DFT results

DFT-r2SCAN run on MnSc2HfS6 [R3] finished: electron mass (in the ab plane) = 1.6 m_e, electron mass (along c) = 3.5 m_e
r2SCAN+rVV10 run on monoclinic Tl₃Ca₂PaSe₆ [C2/m] finished: electron mass (along b) = 41 m_e, electron mass (at 11° from a) = 44 m_e
DFT-r2SCAN run on monoclinic Na₃Nd(BO₃)₂ [P2₁/c] finished: electron mass (at 7° from the normal to the ab plane) = 0.53 m_e, electron mass (at 7° from a) = 0.56 m_e, electron mass (along b) = 0.59 m_e
r2SCAN+rVV10 run on monoclinic Rb₂(OH)I [P2₁/m] finished: electron mass (at 10° from [10−1]) = 0.36 m_e, electron mass (at 4° from [101]) = 0.37 m_e, electron mass (along b) = 0.40 m_e